orthorhombic Fe2MoO6 (space group Aea2) by r²SCAN+U -> magnetic moment 0.00 μB per formula unit
rhombohedral Cu3NiTe8 (space group R-3) by r²SCAN -> magnetic moment 0.69 μB per formula unit